r2SCAN meta-GGA predicts that VMoSi (space group Pnma) has a unit cell volume (Z = 4) of 170.7 Å³.
r2SCAN meta-GGA gives RbCeTe2 (space group R-3m) a unit cell volume (hexagonal axes, Z = 3) of 488.5 Å³.